Calculated properties

Q: What does GGA-PBEsol give for hexagonal CdZn$_{2}$O$_{3}$ (space group P6$_{3}$mc, #186)?
A: The volume of the conventional unit cell is 157.0 Å³ and the number of formula units Z is 2.

Task: estimate the SevenNet-0 (machine-learned potential) result for orthorhombic PdPtPb$_{8}$ (space group C222, #21).
Answer: volume of the conventional unit cell 581.5 Å³ and number of formula units Z 2

Q: What does GGA-PBE give for monoclinic PrAsOS$_{2}$ (space group P2$_{1}$/c, #14)?
A: The volume of the conventional unit cell (20 atoms) is 460.0 Å³.

Task: estimate the r²SCAN result for cubic SrAl$_{2}$ThO$_{6}$ (space group Fm-3m, #225).
Answer: volume of the conventional unit cell 424.4 Å³ and number of atoms in the cell 40

Q: What does r²SCAN give for rhombohedral Ca$_{3}$(PO$_{4}$)$_{2}$ (space group R-3m, #166)?
A: The volume of the conventional unit cell (hexagonal axes) is 444.2 Å³ and the number of atoms in the cell is 39.

Task: estimate the HSE result for orthorhombic TiMoN (space group Pmn2$_{1}$, #31).
Answer: volume of the conventional unit cell (6 atoms) 70.63 Å³

Task: estimate the r²SCAN result for orthorhombic Ga$_{4}$N$_{3}$P (space group Amm2, #38).
Answer: volume of the conventional unit cell 215.6 Å³ and number of formula units Z 2

Task: estimate the r²SCAN+U result for rhombohedral MgFe(CO$_{3}$)$_{2}$ (space group R-3, #148).
Answer: volume of the conventional unit cell (hexagonal axes) 285.9 Å³, number of atoms in the cell 30 and volume per atom 9.530 Å³

Task: estimate the GGA-PBE result for SC16 CuBr.
Answer: volume of the conventional unit cell (Z = 8) 339.6 Å³ and volume per atom 21.22 Å³

Task: estimate the r²SCAN result for orthorhombic NaRhGeO$_{4}$ (space group Pmmn, #59).
Answer: volume of the conventional unit cell (Z = 4) 338.8 Å³

Q: What does HSEsol give for Cs$_{2}$AgBiCl$_{6}$ double perovskite?
A: The volume of the conventional unit cell is 1225 Å³, the number of atoms in the cell is 40 and the volume per atom is 30.63 Å³.

Q: What does GGA-PBE give for tetragonal UCoAs$_{2}$ (space group P4/nmm, #129)?
A: The volume of the conventional unit cell (8 atoms) is 141.6 Å³ and the volume per atom is 17.70 Å³.